- Zr5TiTa2N2 [#139]: HSE06 unit cell volume 347.6 Å³, number of atoms in the cell 20, volume per atom 17.38 Å³